Crystal; Symmetry; Theory; Volume of the conventional unit cell (Z = 2) [Å³]; Volume per atom [Å³]
Gd12Nb3SbO28; C2/m; r²SCAN; 1203; 13.67